Compound & Space group & Theory & G-modulus [GPa] & Modulus of elasticity [GPa] \\
\hline
C$_4$H$_7$O$_4$N$_7$ & #2 & r2SCAN+rVV10 & 7 & 19 \\